r2SCAN+rVV10 gives La5Ge2Bi2 (Cmce, No. 64) a site moments (Ge) of -0.03 μB.